Computed values

formula  method  remark  S_vib at T = 300 K [k_B per atom]  E_ZPE [meV/atom]
melt-quenched amorphous (Al₂O₃)₀.₃₁₂(SiO₂)₀.₃₄₇(GeO₂)₀.₂₆₄(La₂O₃)₀.₀₇₆  r2SCAN+rVV10  a learned potential made the glass  1.91  88.3